- β′-Eu2Mo3O12, 151Eu Mössbauer spectrum: DFT-r2SCAN average isomer shift relative to EuF3 1.6 mm/s